* Tl2TiBr6 (C2/m): DFT-HSE06 mass density 5.263 g/cm³, average nearest-neighbor distance ⟨dNN⟩ 2.710 angstrom, a-axis lattice constant 12.83 angstrom, lattice parameter b 7.423 angstrom, length of lattice vector c 7.630 angstrom, lattice angle β of the conventional cell 125.6 deg
* MnAg₂ (Immm, no. 71): DFT-r2SCAN (remark: the magnetic order is undecided) largest local moment 4.20 μB, net magnetization 0.99 T, abs((N_↑ − N_↓)/(N_↑ + N_↓)) at EF 22 %, E(lowest non-FM order) − E(FM) 1 meV per magnetic atom
* CrB4 (Pnnm): DFT-r2SCAN mass density 4.34 g/cm³, formation energy with respect to competing phases -61 meV atom⁻¹, cohesive energy of the solid 5.92 eV per atom, Fermi-level density of states 0.07 per eV per atom [experiment: density 4.25 g/cm³ (theoretical density)]
* La₂TiIr₃P₄ (P4̄m2, no. 115): DFT-r2SCAN Ti NQCC (absolute value) 10.9 MHz, highest zero-field quadrupole resonance frequency of the Ti nuclei 2.33 MHz